DFT results

chalcopyrite SnMgAs₂; r2SCAN+rVV10; in-plane (ab) electron effective mass: 0.10 m_e; electron effective mass along [001]: 0.10 m_e
monoclinic ScY₂LaP₄ (P2/m, no. 10); r2SCAN; compression modulus: 87 GPa
monoclinic Tb₂OS₂ (P2₁/c, no. 14); r2SCAN shifted to the HSE06 gap; RI (long-wavelength limit): 2.37; ε_inf: 5.63; n(589 nm): 2.47; birefringence Δn at long wavelengths: 0.069; Δn at 589 nm: 0.080; Abbe no.: 18
sulvanite NbCu₃S₄ (P4̄3m, no. 215), W atom occupying a Nb lattice site; DD-RSH-CAM; E(1+/0) - E_VBM: 1.93 eV; E_CBM - E(1+/0): 1.30 eV; E(0/1-) - E_VBM: 2.99 eV; E_CBM - E(0/1-): 0.24 eV
tetragonal ordered Mg₀.₅Hg₀.₂₅Cd₀.₂₅Se (I4̄2m, no. 121); r2SCAN + spin-orbit coupling; energy separation between the VBM and the split-off band: 0.34 eV; SOC-induced valence-band spin splitting: 1 meV; linear-in-k valence-band spin-splitting parameter: 0.10 eV Å; energy separation of the spin-split conduction bands: 0.00 meV
orthorhombic BeGdRbTe₃ (Cmcm, no. 63); r2SCAN+rVV10; theoretical band-gap energy: 1.66 eV
orthorhombic ordered Cd₀.₂Zn₀.₈Te₀.₈Se₀.₂ (Imm2, no. 44), Li atom occupying a Zn lattice site, Wyckoff position 4d (0, 0.4, 0.03); HSE06; E(0/1-) - E_VBM: 0.04 eV; E_CBM - E(0/1-): 1.98 eV
monoclinic Sc₂Ba₂O₅ (C2/m, no. 12); LDA (remark: doubtful: it includes the strain energy of another functional's geometry); heat of formation: -3.42 eV/atom
CdZn5SSe5 (Pm); MACE-MPA-0+D3(BJ) (machine-learned potential); compression modulus: 63 GPa
trigonal Sn₂Zn₂Au₄Ca₃ (P3̄m1, no. 164); r2SCAN; PDOS(E_F) of calcium 3d orbitals per eV per atom of Ca: 0.50; PDOS(E_F) of gold 5d orbitals per eV per atom of Au: 0.057; PDOS(E_F) of zinc 3d orbitals per eV per atom of Zn: 0.004; PDOS(E_F) of tin 5s orbitals per eV per atom of Sn: 0.037; PDOS(E_F) of tin 5p orbitals per eV per atom of Sn: 0.67
trigonal BiI₃ (P3̄1m, no. 162), calculated at 300 K; r2SCAN+rVV10; phonon frequency at which cumulative κ_lat reaches 50% of the total: 20 1/cm; phonon frequency at which cumulative κ_lat reaches 90% of the total: 52 1/cm
Ba2HfTiO6 (P4mm); r2SCAN; electron polaron coupling constant α: 2.44; polaronic binding energy of a conduction electron: 183 meV; polaron effective mass m*_p (electron): 1.4 m_e; hole–LO-phonon Fröhlich coupling α_h: 3.52; hole polaron stabilization energy: 266 meV; ⟨ħω_LO⟩: 73 meV
ferroelectric orthorhombic HfO₂, calculated at 600 K; r2SCAN; lattice thermal conductivity along the a axis: 5.2 W m-1 K-1; lattice thermal conductivity along the b axis: 5.1 W m-1 K-1; lattice part of the thermal conductivity along c: 6.1 W m-1 K-1
triclinic C₂₀H₂₀S₂ (P1̄, no. 2); HSE06+D3(BJ); theoretical minimum direct band gap: 3.503 eV
triclinic AgTi₄P₆O₂₄(0 0 1) surface (P1̄, no. 2), Ti (out of TiO₂) termination above 2 O (out of TiO₂) and O; r2SCAN; height of occupied surface states above the valence-band maximum (VBM): 0.28 eV; mean tensile surface stress (τ_11 + τ_22)/2: -0.8 N/m
cubic FeY₃Sr (Pm3̄m, no. 221); r2SCAN + spin-orbit coupling; orbital magnetic moment of yttrium with spins along the a axis: -0.003 μ_B; orbital magnetic moment of iron with spins along the a axis: 0.037 μ_B